Computed values

compound, symmetry, case, functional, electronic heat capacity coefficient γ [mJ/(mol K²)]
Ca2Co3Au, R-3m, +1% equibiaxial strain in (10-10), PBEsol+DMFT, 157.98
ordered NiAl0.5Ga0.5, P4/mmm, -, PBEsol+DMFT, 2.090
Nb2Ir3Co3, P-6m2, lattice parameters set to Mo2Ir3Co3 values, PBEsol+DMFT, 19.136
cubic perovskite CaNbO3, -, -, PBEsol+DMFT, 3.875